First-principles data

formula  space group  case  method  remark  result
orthorhombic BaCaMgP2  Cmc21  p-type transport  HSE06 + SOC  -  Seebeck coefficient at 600 K (doping 1e+18 per cm³) 547 μV/K; Seebeck coefficient at 600 K (doping 1e+19 per cm³) 352 μV/K; Seebeck coefficient at 600 K (doping 1e+20 per cm³) 176 μV/K; Seebeck coefficient at 600 K (doping 1e+21 per cm³) 64 μV/K
Co2NbGa  Fm-3m  -  r²SCAN  metallic, and in good metals electrons carry most of the heat  electronic thermal conductivity by Wiedemann Franz at 300 K (PBEsol) 18 W/(m K); bulk over shear modulus 2.07; longitudinal sound speed 6.15 km/s; transverse sound speed 3.33 km/s; mean sound speed 3.72 km/s; Debye temperature 471 K; minimum lattice thermal conductivity 1.3 W/(m K)
tetragonal Al6CoPtRu4  P4/mmm  +1% (001) biaxial strain  GGA-PBEsol  -  volume 13.2 Å³ per atom
Zr2TiCu  P4/mmm  -  r²SCAN  -  field gradient Vzz (Zr) -2.23 ×10²¹ V/m²; field gradient's asymmetry (Zr) 0.00; quadrupole coupling size (Zr) 9.51 MHz; highest NQR line (Zr) 2.85 MHz; field gradient Vzz (Ti) -0.51 ×10²¹ V/m²; field gradient's asymmetry (Ti) 0.00
monoclinic Cu2HfS2Se  C2/m  -  r2SCAN + SOC  The undoped crystal's own electrons and holes change the coefficient by 10 μV/K or more up to 10¹⁹ per cm³ at 900 K, and the second set's often at heavier doping and lower temperature too. Those values hang on the gap, and on giving electrons and holes the same relaxation time. r2SCAN usually makes a gap too narrow  undoped conductivity over relaxation time (600 K) 0.00091 ×10¹⁸ per Ω m s; undoped conductivity over relaxation time (900 K) 0.033 ×10¹⁸ per Ω m s
tetragonal CuHfP2  P4/nmm  -  r²SCAN  -  quadrupole coupling size (Cu) 3.22 MHz; highest NQR line (Cu) 1.61 MHz
P63/mmc WS2(0001) on Pnma CaSc2O4(100)  -  -  r2SCAN+rVV10 with HSE06 band edges  -  valence offset (film less substrate) 0.35 eV; conduction offset (film less substrate) -3.34 eV
triclinic Sb(CH3)(N3)2  P-1  -  r2SCAN+rVV10  -  energy above hull 461 meV/atom; cohesive energy 3.91 eV/atom; density 2.67 g/cm³; formation energy with spin-orbit coupling 0.298 eV/atom
hexagonal AlC2SbV4  P-6m2  -  r²SCAN  -  formation energy -0.41 eV per atom
tetragonal HfNbNi2Si4  P4mm  -  r²SCAN  -  states at the Fermi level per eV per atom of its element (Hf 5d) 0.59; states at the Fermi level per eV per atom of its element (Nb 4d) 0.48; states at the Fermi level per eV per atom of its element (Ni 3d) 0.39; states at the Fermi level per eV per atom of its element (Si 3p) 0.14
monoclinic Mg2O3Zn  Cc  -  r²SCAN  -  largest longitudinal e 0.91 C/m²; largest longitudinal d 5.7 pC/N; largest shear d 9.9 pC/N; size of hydrostatic d 0.1 pC/N; largest longitudinal g 88.8 mV m/N; largest thickness coupling k2 5.7 %
Pm-3m SrZrO3(110) with a P4/nmm ZrSiS(001) overlayer  -  -  r2SCAN+rVV10  -  shortest distance across 2.11 Å; interface dipole 1.21 eV